Calculated properties

Cr$_2$MoSe$_4$Te$_2$ (P3m1, no. 156) was studied in DFT (LDA) (remark: not the ground state; doubtful), where its conventional cell volume equals 186.9 Å³ and its number of atoms in the cell equals 9.
Within r2SCAN+U+rVV10, TlFe2AuI8 (C2/m) is found to have a conventional cell volume of 946.3 Å³ and a number of formula units Z of 2.
Within DFT-PBEsol, Ba$_2$CeRuO$_6$ (Fm$\bar{3}$m, no. 225) is found to have a conventional cell volume (40 atoms) of 589.3 Å³.
LaHfPt$_2$ (Amm2, no. 38) was studied in PET-OMAD-S (machine-learned potential), where its conventional cell volume equals 170.0 Å³ and its number of formula units Z equals 2.
Within SevenNet-l3i5 (machine-learned potential), CsCl-type CaPd (Pm-3m) is found to have a conventional cell volume (2 atoms) of 44.06 Å³.
Within DFT-r2SCAN, ScNi$_2$Sn (P6$_3$/mmc, no. 194) is found to have a conventional cell volume (8 atoms) of 126.2 Å³.
Ge$_2$N$_2$O (Cmc2$_1$, no. 36) was studied in DFT-PBEsol, where its conventional cell volume equals 279.4 Å³ and its number of formula units Z equals 4.
Sr$_5$Mg (C2/m, no. 12) was studied in DFT-r2SCAN, where its conventional cell volume equals 606.5 Å³ and its number of formula units Z equals 2.
Ta$_{14}$Te$_7$Se$_{19}$ (R3, no. 146) was studied in r2SCAN+rVV10, where its conventional cell volume (hexagonal axes, 120 atoms) equals 2714 Å³ and its volume per atom equals 22.62 Å³.
Fe3Co2Si3 (Cmmm) was studied in DFT-r2SCAN, where its conventional cell volume equals 168.8 Å³ and its number of formula units Z equals 2.
Bi2ScAlO6 (P4/mmm) was studied in vdW-DF-cx, where its conventional cell volume (10 atoms) equals 118.9 Å³.
Within DFT-r2SCAN, LiGaSSe (I2$_1$2$_1$2$_1$, no. 24) is found to have a conventional cell volume of 345.2 Å³, a number of formula units Z of 4 and a volume per atom of 21.58 Å³.